{"compound": "trigonal GeSi2", "space_group": "No. 156", "method": "DFT (LDA)", "unit cell volume (6 atoms) [Å³]": 121.4, "volume per atom [Å³]": 20.24}
{"compound": "SrInVO4", "space_group": "I4mm", "method": "DFT-PBEsol", "unit-cell volume (14 atoms) [Å³]": 180.7}
{"compound": "rhombohedral ScYS2", "space_group": "No. 166", "method": "DFT (r2SCAN)", "unit-cell volume (hexagonal axes, Z = 6) [Å³]": 465.4}
{"compound": "Ba2Ag4O3", "space_group": "P63/mmc", "method": "DFT (r2SCAN)", "unit cell volume [Å³]": 352.1, "number of formula units Z": 2}